1. B2CaPt5 in Immm, orthorhombic: r2SCAN spectral width of the indefinite-permittivity range 0.00 eV, avg. Im ε_inter for λ from 800 to 2500 nm 26
2. Ni3Y in R-3m, rhombohedral: r2SCAN shear modulus μ 60 GPa, Young modulus 157 GPa
3. Cu3Ga4Sr2Zn in P-4m2, tetragonal: r2SCAN average volume per atom 19.0 Å³ per atom
4. YScSe2 in R-3m: r2SCAN+rVV10 ρ_calc 5.54 g cm⁻³, energy relative to competing phases 25 meV per atom, E_coh per atom 5.42 eV atom⁻¹, density of states at the Fermi level 0.54 per eV per atom